First-principles data

crystal & space group & method & result \\
\hline
Cs16TlAg8Bi7Cl48 & Fm-3m & HSEsol & conventional cell volume 9744 Å³; number of atoms in the cell 320; volume per atom 30.45 Å³ \\
La$_2$AlI$_3$ & No. 164 & PBEsol & cell volume 438.4 Å³; number of formula units Z 2; volume per atom 36.53 Å³ \\
LiLuPtGe & No. 216 & MACE-MPA-0 (machine-learned potential) & conventional cell volume (16 atoms) 268.0 Å³ \\
D019 Ti$_3$In & No. 194 & PBE & unit cell volume (Z = 2) 145.5 Å³ \\